When Sr2BN2Cl (#62) (gap: G0W0, wavelength: 589, thickness: 500) is calculated with r²SCAN+rVV10 with independent particles and G0W0's gap, where absorption reaches 1 per μm (remark: by direct transitions alone, 0.91 eV above the indirect gap), the photon energy at which the absorption coefficient reaches 1 μm⁻¹ is 5.63 eV.
We ran r²SCAN+rVV10 with independent particles and HSE06's gap, where absorption reaches 1 per μm on Hg2BrCl (I4mm) (gap: HSE06, wavelength: 589, thickness: 500) (remark: by direct transitions alone, 0.75 eV above the indirect gap) and found that its photon energy at which the absorption coefficient reaches 1 μm⁻¹ is 3.74 eV.
We ran r²SCAN with independent particles and HSE06's gap, where absorption reaches 1 per μm on Ag5Au3S4 (#166) (gap: HSE06, wavelength: 800, thickness: 500) and found that its photon energy at which the absorption coefficient reaches 1 μm⁻¹ is 2.20 eV.
We ran r²SCAN+rVV10 with independent particles and HSE06's gap, where absorption reaches 1 per μm on LiSnTeI (#123) (gap: HSE06, wavelength: 589, thickness: 500) and found that its photon energy at which the absorption coefficient reaches 1 μm⁻¹ is 0.48 eV.